DFT results

Q: What does r2SCAN meta-GGA give for PbFe<sub>4</sub>TeO<sub>9</sub> in Pmc2<sub>1</sub>, orthorhombic?
A: The unit-cell volume is 405.6 Å³, the number of formula units Z is 2 and the volume per atom is 13.52 Å³.

Q: What does r2SCAN meta-GGA give for LaBiSe in P4/nmm, tetragonal?
A: The unit cell volume (Z = 2) is 178.6 Å³.

Q: What does r2SCAN meta-GGA give for Ca<sub>5</sub>MgS<sub>6</sub> in C2/m, monoclinic?
A: The volume of the conventional unit cell is 532.8 Å³ and the number of formula units Z is 2.

Q: What does r2SCAN+rVV10 give for Na<sub>2</sub>AgSb in Cmcm, orthorhombic?
A: The cell volume V is 410.9 Å³ and the number of atoms in the cell is 16.

Q: What does DFT (PBEsol) give for Ti<sub>3</sub>Nb in Amm2, orthorhombic?
A: The cell volume is 134.3 Å³ and the number of atoms in the cell is 8.

Task: estimate the HSE06 hybrid DFT result for Mg<sub>2</sub>SbN<sub>3</sub> in C2/c, monoclinic.
Answer: unit cell volume (Z = 4) 301.9 Å³

Q: What does DFT (PBEsol) give for LaCoIrAsP in C222?
A: The unit cell volume is 345.1 Å³ and the number of formula units Z is 4.

Q: What does r2SCAN meta-GGA give for Y2Ru5InB2 in P4/mbm?
A: The conventional cell volume (Z = 2) is 294.6 Å³ and the volume per atom is 14.73 Å³.

Q: What does r2SCAN meta-GGA give for PtSi (platinum silicide) in Cmcm, orthorhombic?
A: The unit cell volume (Z = 4) is 128.6 Å³.

Q: What does SevenNet-l3i5 (machine-learned potential) give for orthorhombic NiGe in Pnma?
A: The cell volume V (8 atoms) is 108.7 Å³.

Task: estimate the MACE-MPA-0 (machine-learned potential) result for ErPdAsP in P4/nmm, tetragonal.
Answer: conventional cell volume (8 atoms) 149.1 Å³ and volume per atom 18.64 Å³

Q: What does HISS+SOC give for SrPbSb<sub>2</sub>O<sub>4</sub>Cl<sub>2</sub> in Amm2, orthorhombic?
A: The conventional cell volume is 372.3 Å³, the number of formula units Z is 2 and the volume per atom is 18.61 Å³.